Simulation summary

Formula	Symmetry	Method	Unscreened plasma frequency [eV]	RMS Fermi velocity [×10⁵ m/s]	ρλ [×10⁻¹⁶ Ω m²]	Plasma frequency along the direction where it is lowest [eV]	Largest intraband plasma frequency [eV]	ρ0λ along the best axis [×10⁻¹⁶ Ω m²]
Cr₄AuGaC₂ (chromium gold gallium carbide)	P-6m2	r²SCAN	2.18	2.31	26.8	1.18	2.54	19.8
intermetallic Ba₂PdIn₃	Cm	r²SCAN	2.62	5.44	41.5	1.74	3.09	26.9
Zn2Ga	Pnma	r²SCAN	8.32	13.7	10.4	6.08	9.31	8.43
CaAu₆Ge₂ (calcium gold germanide)	P4/mmm	r²SCAN	5.63	8.74	14.2	5.11	5.88	13.3
Zr₂AlSi (zirconium aluminum silicide)	Amm2	r²SCAN	3.80	4.68	16.6	3.19	4.68	10.8
Y2Ni5Ge3	Cmc21	r²SCAN	2.65	2.43	19.1	2.17	3.32	12.3
intermetallic Ca₄Pd₃	C2/m	r²SCAN	3.87	5.46	19.0	3.30	4.61	13.5
MgNiIn	P21/m	r²SCAN	4.73	6.42	14.7	3.79	5.38	11.6